Simulation summary

MgMn2V2O8 (space group Amm2) | r²SCAN+U | rms displacement at 298 K (Mg, a) 0.084 Å | rms displacement at 298 K (Mg, b) 0.143 Å | rms displacement at 298 K (Mg, c) 0.083 Å | rms displacement at 298 K (Mn, a) 0.082 Å | rms displacement at 298 K (Mn, b) 0.093 Å | rms displacement at 298 K (Mn, c) 0.085 Å
Ba5Zn4Al (space group P4/mmm) | r²SCAN | elastic constant (C11) 39.9 GPa | elastic constant (C12) 14.5 GPa | elastic constant (C13) 15.6 GPa | elastic constant (C33) 39.7 GPa | elastic constant (C44) 19.4 GPa | elastic constant (C66) 19.9 GPa
YMgAl (space group P-62m) | r²SCAN | electron phonon coupling lambda 0.10 | three lowest branches share of lambda 23 % | superconducting temperature 0.00 K | superconducting temperature anisotropic 0.00 K | Sommerfeld coefficient with phonon enhancement 1.2 mJ/(K² mol of formula units) | states of both spins at Fermi level 0.16 per eV per atom
I4/mmm WSi2(101) on R3c LiTaO3(11-20) | r²SCAN+rVV10 | shortest distance across 1.68 Å | interface dipole 1.09 eV